[PET-MAD-S 1.6 (machine-learned potential)] HgCu₅ (space group P4/mmm): unit cell volume = 78.33 Å³, number of atoms in the cell = 6, volume per atom = 13.05 Å³
[DFT-r2SCAN] W2CoOs4Ir (space group Amm2): unit cell volume = 223.7 Å³, number of formula units Z = 2
[DFT-HSE06] HfVMo₂N₂ (space group Amm2): unit cell volume = 148.6 Å³, number of formula units Z = 2
[DFT-HSE06] Cs2PaF7 (space group C2/c): cell volume (40 atoms) = 761.7 Å³, volume per atom = 19.04 Å³
[GFN1-xTB (tight binding)] Al4P3Sb (space group P-4m2): volume of the unit cell = 177.8 Å³, number of atoms in the cell = 8
[DFT-PBEsol] RuIrGa₂ (space group P4/mmm): cell volume V (4 atoms) = 54.09 Å³
[DFT-PBEsol] Be₄CdTe₅ (space group P3m1): unit cell volume = 485.2 Å³, number of formula units Z = 2
[DFT-r2SCAN] Y₂Cu₄As₅ (space group I4/mmm): conventional cell volume = 390.8 Å³, number of formula units Z = 2
[DFT-r2SCAN] CrTi₅N₆ (space group C2/m): cell volume V = 225.4 Å³, number of atoms in the cell = 24
[r²SCAN+rVV10] Ag₂CuO(SeO₃) (space group P-1): volume of the conventional unit cell = 433.0 Å³, number of atoms in the cell = 32, volume per atom = 13.53 Å³
[DFT-r2SCAN] Sr2AgZn3 (space group Cm): unit cell volume (12 atoms) = 286.2 Å³
[r²SCAN+U] CaMoO3 (space group P21/c): unit cell volume = 239.8 Å³, number of atoms in the cell = 20